First-principles data

We ran r2SCAN on La₅Co₂Cu (I4/mcm) and found that its energy above hull is 99 meV/atom, its cohesive energy is 4.11 eV/atom, its states at Fermi level is 0.95 per eV per atom, its unenhanced Sommerfeld coefficient is 18.00 mJ/(mol K²) and its density is 6.96 g/cm³.
When PrMg₂Ni (Cmcm) is calculated with r2SCAN+DMFT at 600 K with a fixed double counting (remark: 4f levels left out), the magnetic ions' share of the states at the poorer edge of the gap by DMFT, taken as 0 if there is no gap or a wide band sets it is 0.00 % and the electronic heat capacity coefficient by DMFT is 6.52 mJ/(mol K²).
We ran PBEsol+DMFT on h-TiAl₂ ((100) in-plane biaxial strain of +1.5%) and found that its electronic heat capacity coefficient γ is 3.003 mJ/(mol K²).
We ran r2SCAN on Ba₅In₂Sn₅ (C2/m) and found that its energy above hull is 114 meV/atom, its cohesive energy is 3.27 eV/atom, its states at Fermi level is 0.19 per eV per atom, its unenhanced Sommerfeld coefficient is 5.3 mJ/(mol K²), its density is 5.71 g/cm³ and its formation energy with spin-orbit coupling is -0.664 eV/atom.
We ran PBEsol+DMFT on a L21 TiMn₂Ge(110) slab (4.1 Å thick) and found that its electronic heat capacity coefficient γ is 62.16 mJ/(mol K²).
We ran r2SCAN+rVV10 on LaCuBi2 (P4/nmm) and found that its energy above hull is 14 meV/atom, its cohesive energy is 4.02 eV/atom, its states at Fermi level is 0.31 per eV per atom, its unenhanced Sommerfeld coefficient is 2.96 mJ/(mol K²), its density is 9.77 g/cm³ and its formation energy with spin-orbit coupling is -0.637 eV/atom.
When a (110)-oriented slab of VRu (about 8 Å thick, with iron in place of the outermost ruthenium) is calculated with PBEsol+DMFT, the electronic heat capacity coefficient γ is 6.694 mJ/(mol K²).
We ran r2SCAN, harmonic, at constant volume on Zr₃AgN (Cmcm) and found that its harmonic heat capacity at 298 K by r2SCAN is 111.5 J/(mol K).
We ran r2SCAN on Y3NiGa5 (P-62m) and found that its energy above hull is 12 meV/atom, its cohesive energy is 4.20 eV/atom, its states at Fermi level is 0.25 per eV per atom, its unenhanced Sommerfeld coefficient is 5.22 mJ/(mol K²) and its density is 6.51 g/cm³.
We ran r2SCAN on YScPd₄Zn₂ (R3̄m) and found that its energy above hull is 56 meV/atom, its cohesive energy is 4.20 eV/atom, its states at Fermi level is 0.51 per eV per atom, its unenhanced Sommerfeld coefficient is 9.68 mJ/(mol K²) and its density is 8.42 g/cm³.
When Nb₂MnB₂ (P4/mbm) is calculated with r2SCAN, the energy above hull is 45 meV/atom, the cohesive energy is 6.33 eV/atom, the states at Fermi level is 0.60 per eV per atom, the unenhanced Sommerfeld coefficient is 7.05 mJ/(mol K²) and the density is 7.57 g/cm³.
When ScRu₆Ge₆ (P6/mmm) is calculated with r2SCAN, the energy above hull is 169 meV/atom, the cohesive energy is 5.24 eV/atom, the states at Fermi level is 0.47 per eV per atom, the unenhanced Sommerfeld coefficient is 14.4 mJ/(mol K²) and the density is 8.99 g/cm³.
We ran PBEsol+DMFT on BaRhPdSb₂ (P4/nmm) and found that its electronic heat capacity coefficient γ is 6.650 mJ/(mol K²).
We ran PBEsol+DMFT on TaRu₇ (Fm3̄m) and found that its electronic heat capacity coefficient γ is 19.672 mJ/(mol K²).
When Ag2PbMnBr8 (P2/m) is calculated with r2SCAN+U+rVV10, the energy above hull is 48 meV/atom, the states at Fermi level is 0.58 per eV per atom, the unenhanced Sommerfeld coefficient is 16.4 mJ/(mol K²), the density is 5.42 g/cm³ and the formation energy with spin-orbit coupling is -0.663 eV/atom.
When CrFeAs₂ (Pnnm) is calculated with r2SCAN, the energy above hull is 45 meV/atom, the cohesive energy is 3.68 eV/atom, the states at Fermi level is 0.49 per eV per atom, the unenhanced Sommerfeld coefficient is 4.60 mJ/(mol K²) and the density is 6.66 g/cm³.
When Sc₃TiZn₄ (P4/mmm) is calculated with PBEsol+DMFT, the electronic heat capacity coefficient γ is 23.608 mJ/(mol K²).
When NbCo₂Pt (Fm3̄m) is calculated with PBEsol+DMFT, the electronic heat capacity coefficient γ is 40.84 mJ/(mol K²).
We ran PBEsol+DMFT on TaHfWMo (P4mm) and found that its electronic heat capacity coefficient γ is 11.864 mJ/(mol K²).
When Ni₂AgAl₃ (P4/mmm) is calculated with PBEsol+DMFT, the electronic heat capacity coefficient γ is 4.320 mJ/(mol K²).
We ran PBEsol+DMFT on cubic V₃Si (sheared by +2.25% between the [110] and [001] axes) and found that its electronic heat capacity coefficient γ is 23.472 mJ/(mol K²). Experimentally, unstrained V3Si (A15, Pm-3n) has a Sommerfeld coefficient of 52.8 mJ/(mol K²).
When ZrTiZn (I4mm) is calculated with PBEsol+DMFT, the electronic heat capacity coefficient γ is 9.237 mJ/(mol K²).
We ran r2SCAN+U on BaFe₂IrO₆(O₂) (C2/m) and found that its energy above hull is 153 meV/atom, its states at Fermi level is 0.07 per eV per atom, its unenhanced Sommerfeld coefficient is 2.0 mJ/(mol K²), its density is 6.06 g/cm³ and its formation energy with spin-orbit coupling is -1.435 eV/atom.
We ran r2SCAN on PuNiC₂ (Amm2) and found that its energy above hull is 0.0 meV/atom, its cohesive energy is 6.01 eV/atom, its states at Fermi level is 0.46 per eV per atom, its unenhanced Sommerfeld coefficient is 4.36 mJ/(mol K²), its density is 10.69 g/cm³ and its formation energy with spin-orbit coupling is -0.225 eV/atom.
When Tl₂C₂O₄ (P2₁/c) is calculated with r2SCAN+rVV10, the vibrational entropy (50 K) is 48.0 J/(mol K), the vibrational entropy (100 K) is 100.8 J/(mol K), the vibrational entropy (200 K) is 173.6 J/(mol K), the vibrational entropy (298 K) is 224.0 J/(mol K), the vibrational entropy (600 K) is 330.4 J/(mol K) and the vibrational entropy (1000 K) is 421.6 J/(mol K).
When La₆CSe₃S₂ (C2/m) is calculated with r2SCAN+rVV10, the energy above hull is 0.0 meV/atom, the cohesive energy is 5.97 eV/atom, the states at Fermi level is 0.40 per eV per atom, the unenhanced Sommerfeld coefficient is 11.4 mJ/(mol K²) and the density is 6.09 g/cm³.
We ran r2SCAN+rVV10 on Rb₃Ce₂CdS₆ (C2/m) and found that its energy above hull is 13 meV/atom, its cohesive energy is 4.32 eV/atom, its states at Fermi level is 0.89 per eV per atom, its unenhanced Sommerfeld coefficient is 25.3 mJ/(mol K²) and its density is 4.19 g/cm³.
When BaNiNpO₆ (C2) is calculated with r2SCAN+U, the isochoric heat capacity (50 K) is 40.5 J/(mol K), the isochoric heat capacity (100 K) is 86.4 J/(mol K), the isochoric heat capacity (200 K) is 147.6 J/(mol K), the isochoric heat capacity (298 K) is 180.0 J/(mol K), the isochoric heat capacity (600 K) is 210.6 J/(mol K) and the isochoric heat capacity (1000 K) is 219.6 J/(mol K).
When Ag7Ga3 (C2/m) is calculated with r2SCAN, the energy above hull is 40 meV/atom, the cohesive energy is 2.83 eV/atom, the states at Fermi level is 0.31 per eV per atom, the unenhanced Sommerfeld coefficient is 7.2 mJ/(mol K²) and the density is 9.48 g/cm³.
We ran r2SCAN on MnFeRh₄Ga₂ (P4/mmm) and found that its energy above hull is 0.0 meV/atom, its cohesive energy is 5.06 eV/atom, its states at Fermi level is 0.12 per eV per atom, its unenhanced Sommerfeld coefficient is 2.32 mJ/(mol K²) and its density is 10.16 g/cm³.
When ScMn₄B₄ (P4₂/n) is calculated with r2SCAN, the energy above hull is 154 meV/atom, the cohesive energy is 4.99 eV/atom, the states at Fermi level is 0.39 per eV per atom, the unenhanced Sommerfeld coefficient is 8.28 mJ/(mol K²) and the density is 5.52 g/cm³.
We ran PBEsol+DMFT on MoZr₂N (Immm) and found that its electronic heat capacity coefficient γ is 7.624 mJ/(mol K²).